1. kesterite Cu2ZnSnSe4 [I-4], +4.5% shear strain between [100] and [001]: SOGGA strain energy E<sub>s</sub> 4.946 meV atom⁻¹, σ<sub>shear</sub> 1.583 GPa